compound, space group, case, experimental value, method, remark, result
La₂ZnSi, P2₁/m, -, -, r²SCAN, -, average vacancy-set energy 1.72 eV
NiPt3Zn4, I4/mmm, (101) surface, -, RPBE, "on the NiPtZn2 side of (101), nearest to Ni", RPBE energy barrier for dissociative chemisorption of H₂(g) 0.14 eV
Ni₂In on a 6H-SiC(000-1) substrate, -, -, -, r2SCAN with HSE06 band edges, this method failed its lab check, barrier height ΦBn 1.22 eV; barrier height ΦBp 1.69 eV
SiP, C2/m, -, -, r2SCAN+rVV10, -, mean Bader charge on silicon atoms 1.49 e; mean Bader charge on phosphorus atoms -1.49 e
HgI₂, P6₃/mmc, -, "HgI2 (tetragonal, P42/nmc): band gap = 2.13 eV (298 K)", optB86b-vdW, -, calculated bandgap energy 0.63 eV
Y₂PSe, Pmmn, -, -, r²SCAN, -, ε′(633 nm) 1.6; ε2 at 633 nm 1.7
glassy 65Al₂O₃-24P₂O₅-11B₂O₃ (mol%), -, -, -, r2SCAN+rVV10, a learned potential made the glass; this method failed its lab check; its conductivities tend to be low, 600 K thermal conductivity by the Allen-Feldman (AF) method 1.21 W/(m K)
Fr2Mn2BrCl5, Amm2, +1.6% uniaxial strain along [100], -, r²SCAN, not the ground state, largest local spin magnetic moment μ_spin 4.564 Bohr magnetons; E_strain 1.122 meV per atom; axial stress under uniaxial loading (tensile positive) 0.726 GPa
wurtzite CdSe, P6₃mc, -, -, GGA-PBEsol, -, frequency of the lowest Γ-point optical mode (negative values denote imaginary frequencies) 32.98 cm⁻¹
MgTi₂Ir₂CuAl₂, P-4m2, -, -, r²SCAN, -, bulk modulus 175 GPa
Ni₂InGa₅, Immm, -, -, r²SCAN, -, bare intraband plasma frequency ħω_p 5.91 eV; lowest principal unscreened plasma frequency 4.29 eV; lowest plasmon energy 14.47 eV; negative of the ratio of the real to the imaginary part of the permittivity at 633 nm 0.28; fraction of incident sunlight absorbed by an opaque specimen 32 %; daylight transmission at 10 nm thickness 17 %
Li3InAl2Te6, I-4, -, -, GGA-PBEsol, -, elastic stiffness constant C13 24.89 GPa; elastic stiffness constant C33 39.56 GPa; elastic stiffness constant C44 17.16 GPa; isotropic Poisson ratio (VRH) 0.319; longitudinal acoustic velocity (polycrystalline average) 3.183 km s⁻¹; polycrystalline transverse sound velocity 1.642 km s⁻¹
MgCdTeSe, R3m, -, -, r²SCAN, -, temperature coefficient of the band gap at 300 K -0.58 meV/K; band gap ZPR -79 meV; ΔEg at 300 K relative to the static-lattice gap -216 meV; temperature-induced bandgap shift from 0 K to 300 K -137 meV; average electronic contribution to the dielectric constant 5.70
Sc₆RuTe₂, P31m, "Hf_Sc center (11-fold site), 1 in 18", -, rev-vdW-DF2, doubtful: it includes the strain energy of another functional's geometry, substitution energy E_sub 0.78 eV
LaScNi₂Sn₂, P-3m1, -, -, HISS, -, cell volume per atom 20.7 A^3/atom
Ba₂Co₃Rh₃Pb₄, P6/mmm, 1 + 1 superlattice, -, LDA (VWN), doubtful, total magnetic moment per atom 0.07 μB per atom